Computed values

Ir9 O1 in Pmmn, No. 59 was studied in r2SCAN, where its volume of the conventional unit cell (20 atoms) equals 287.8 Å³ and its volume per atom equals 14.39 Å³.

As3 Ga2 In2 P1 in F-43m, No. 216 was studied in SCAN0, where its unit-cell volume equals 1556 Å³, its number of formula units Z equals 8 and its volume per atom equals 24.32 Å³.

Al2 Ga2 Hf3 O16 Sn2 in C2/m, No. 12 was studied in PBEsol, where its unit cell volume (Z = 2) equals 590.5 Å³.

Ca1 Ir1 P1 in I4₁md, No. 109 was studied in r2SCAN, where its conventional cell volume (Z = 4) equals 229.3 Å³.

Within SevenNet-0 (machine-learned potential), Na1 O2 Y1 in P6₃/mmc, No. 194 is found to have a unit-cell volume (8 atoms) of 116.3 Å³.

Within PBEsol, CaMgSi2O6 in R-3 is found to have a cell volume (hexagonal axes) of 336.0 Å³, a number of atoms in the cell of 30 and a volume per atom of 11.20 Å³.

Ba1 Cd1 Li7 in P4/mmm, No. 123 was studied in r²SCAN+rVV10, where its unit-cell volume (Z = 1) equals 228.8 Å³.

Within PBE, C6 Cr1 Ta3 V2 in P-6, No. 174 is found to have a unit-cell volume (12 atoms) of 131.8 Å³ and a volume per atom of 10.99 Å³.

Within r2SCAN, Bi1 Cd1 In1 Mg1 in Pmmm, No. 47 is found to have a conventional cell volume of 101.8 Å³ and a number of formula units Z of 1.

Within r2SCAN, F5 Tl2 in C2/c, No. 15 is found to have a unit-cell volume (28 atoms) of 389.2 Å³.

CsIF4 in I4/mcm was studied in PBE, where its unit-cell volume equals 615.1 Å³ and its number of formula units Z equals 4.

As2 Mn1 V1 in P-3m1, No. 164 was studied in PET-OMat-S (machine-learned potential), where its volume of the conventional unit cell (Z = 1) equals 63.41 Å³ and its volume per atom equals 15.85 Å³.

Bi1 Cl1 Fe1 in Pmn2₁, No. 31 was studied in PBEsol, where its unit cell volume (6 atoms) equals 128.3 Å³ and its volume per atom equals 21.39 Å³.

TiFeO3 in Amm2 was studied in SevenNet-0 (machine-learned potential), where its unit-cell volume equals 122.7 Å³, its number of formula units Z equals 2 and its volume per atom equals 12.27 Å³.

C2 Mo3 N2 Nb1 in R-3m, No. 166 was studied in optPBE-vdW, where its volume of the conventional unit cell (hexagonal axes, Z = 3) equals 256.7 Å³.

Cl6 Rb2 Sn1 in Fm-3m, No. 225 was studied in r²SCAN+rVV10, where its unit cell volume (Z = 4) equals 1005 Å³ and its volume per atom equals 27.93 Å³.

Within AM05, Ba1 F6 Ir1 in R-3m, No. 166 is found to have a unit-cell volume (hexagonal axes) of 357.0 Å³, a number of formula units Z of 3 and a volume per atom of 14.87 Å³.

Within PBEsol+D3(BJ), Cs1 Hg2 Te4 Tl1 in I222, No. 23 (remark: doubtful: it relaxed to a cell whose proportions differ from the given one's by over 8%) is found to have a cell volume of 558.7 Å³ and a number of formula units Z of 2.

Within MS2, Ag2 Al1 Ga1 Te4 in I-4, No. 82 is found to have a unit-cell volume (16 atoms) of 477.3 Å³ and a volume per atom of 29.83 Å³.

Within r2SCAN, Cu3 Ge1 La4 in Pmm2, No. 25 is found to have a volume of the unit cell of 203.2 Å³, a number of formula units Z of 1 and a volume per atom of 25.40 Å³.

Cu1 Rh1 Ru1 Ta1 in F-43m, No. 216 was studied in r²SCAN+rVV10, where its cell volume V (16 atoms) equals 224.9 Å³.

Within PBEsol, Cl2 Sr1 in Pnnm, No. 58 is found to have a volume of the unit cell (Z = 2) of 195.1 Å³.

Within MS0, Pd1 Se2 in Pnnm, No. 58 is found to have a conventional cell volume (6 atoms) of 122.6 Å³.

Within PBEsol, As4 Cu1 W1 Zn2 in I-42m, No. 121 is found to have a unit-cell volume of 348.1 Å³ and a number of formula units Z of 2.

In3 Sc2 Zr3 in Pmmm, No. 47 was studied in r2SCAN, where its volume of the unit cell (8 atoms) equals 179.0 Å³ and its volume per atom equals 22.38 Å³.

Within PET-OMat-S (machine-learned potential), As2 Co2 Ni3 in Ibam, No. 72 is found to have a cell volume V of 330.9 Å³ and a number of formula units Z of 4.

Within optB86b-vdW, Cs2CdGe3Se8 in P212121 is found to have a unit cell volume (Z = 4) of 1729 Å³.

Ta1 W4 in R-3m, No. 166 was studied in PBEsol, where its volume of the conventional unit cell (hexagonal axes, Z = 3) equals 238.3 Å³ and its volume per atom equals 15.88 Å³.

Within PBEsol, Nb1 O4 V1 in I4₁md, No. 109 is found to have a cell volume V (Z = 4) of 258.4 Å³.

Within LDA, rock-salt GaN in Fm-3m is found to have a unit-cell volume (8 atoms) of 73.28 Å³.

P2 S3 in P2₁, No. 4 was studied in r²SCAN+rVV10, where its volume of the conventional unit cell equals 236.6 Å³ and its number of atoms in the cell equals 10.

Within PBEsol, Pb in I4₁/amd, No. 141 is found to have a volume of the unit cell (4 atoms) of 124.6 Å³.